First-principles data

crystal & symmetry & functional & net moment [μB/formula unit] \\
\hline
KLiNiO2 & P4/nmm & DFT (r2SCAN) & 0.00 \\